At the DFT (LDA) level, cubic ordered Hf0.75Zr0.25C in Pm-3m, no. 221 (remark: doubtful: it includes the strain energy of another functional's geometry) shows a mixing energy relative to ZrC and HfC in the Fm-3m structure of 4.141 meV/atom.